* GaAlSb2 (Pmm2): r2SCAN+D4 cell volume V 345.8 Å³, number of formula units Z 3
* NaGaH4 (Cmcm, #63): r2SCANh conventional cell volume 312.0 Å³, number of formula units Z 4
* HgZn5S3Se3 (P3m1): PBEsol+U unit-cell volume (Z = 1) 256.7 Å³
* Sr3Cu4Ge4 (Immm): DFT-r2SCAN volume of the conventional unit cell 458.9 Å³, number of formula units Z 2
* TaN (P-62m, #189): SevenNet-0 (machine-learned potential) unit cell volume (Z = 3) 69.28 Å³
* PtAsTe (Pmn21, #31): MACE-MPA-0 (machine-learned potential) unit cell volume (6 atoms) 135.1 Å³, volume per atom 22.51 Å³
* SnPb5SeTe5 (Pm): PET-OMat-S (machine-learned potential) cell volume (12 atoms) 412.2 Å³
* CaOs2Al10 (Cmcm, #63): DFT-r2SCAN volume of the unit cell 848.1 Å³, number of atoms in the cell 52
* SbS (P-3m1): vdW-DF3-opt1 unit cell volume (12 atoms) 299.4 Å³
* Zr2TiPd4Sb4 (I-42m, #121): DFT-r2SCAN cell volume V (22 atoms) 491.7 Å³, volume per atom 22.35 Å³
* Cd4Hg2Se2TeS3 (C2): Stillinger-Weber (force field) volume of the unit cell 655.1 Å³, number of atoms in the cell 24
* ZnNiO2 (C2/m, #12): r2SCAN+U unit cell volume 378.0 Å³, number of atoms in the cell 40, volume per atom 9.450 Å³
* LaInO3 (R-3c, #167): DFT-r2SCAN cell volume V (hexagonal axes, Z = 6) 422.3 Å³, volume per atom 14.08 Å³
* wurtzite ZnO (P63mc, #186): DFT-PBE cell volume (Z = 2) 49.61 Å³, volume per atom 12.40 Å³
* KNbO3 (P2/c, #13): DFT-r2SCAN conventional cell volume 644.0 Å³, number of atoms in the cell 40
* NaCa3RuO6 (R-3c, #167): DFT-r2SCAN volume of the unit cell (hexagonal axes) 817.7 Å³, number of atoms in the cell 66